Computed values

[Stillinger-Weber (force field)] ordered CdS0.75Te0.125Se0.125 in Pm: volume of the conventional unit cell = 419.3 Å³, number of atoms in the cell = 16